[PBEsol] cubic CdMg₃Te₄ in P4̄3m: unit cell volume = 268.4 Å³, number of atoms in the cell = 8
[RPBE] hexagonal SiGe in P6̄m2: unit cell volume = 180.4 Å³, number of atoms in the cell = 8, volume per atom = 22.55 Å³
[PBE] monoclinic Li₅Cu₂O₁₂ in P2/m: unit cell volume = 200.3 Å³, number of atoms in the cell = 19, volume per atom = 10.54 Å³
[r²SCAN] monoclinic Ga₂In₂Ag₅ in C2/m: unit cell volume (18 atoms) = 344.7 Å³, volume per atom = 19.15 Å³
[r²SCAN] orthorhombic Zn₆NdSr₂ in Imma: unit cell volume (36 atoms) = 843.8 Å³
[r²SCAN+rVV10] trigonal SnI₂ (tin(II) iodide) in P3m1: unit cell volume = 366.0 Å³, number of formula units Z = 3, volume per atom = 40.66 Å³
[r²SCAN] ZnV₂C MAX phase: unit cell volume = 94.32 Å³, number of atoms in the cell = 8
[r²SCAN] monoclinic Ca₅SrS₆ in C2/m: unit cell volume (24 atoms) = 572.4 Å³
[PET-MAD-S 1.6 (machine-learned potential)] orthorhombic ZrZn₂O₄ in Pbam: unit cell volume (Z = 2) = 165.1 Å³, volume per atom = 11.79 Å³
[r²SCANh] delta-tantalum nitride: unit cell volume = 84.40 Å³, number of formula units Z = 4
[PBEsol] orthorhombic AlWS₄ in Cmmm: unit cell volume (12 atoms) = 223.1 Å³, volume per atom = 18.59 Å³
[r²SCAN] Ba2Cu2Cd2S5 in C2/m: unit cell volume = 495.9 Å³, number of atoms in the cell = 22